Calculated properties

r2SCAN gives cubic Co₂FeGa (space group Fm-3m) a cell volume of 182.1 Å³ and a number of formula units Z of 4.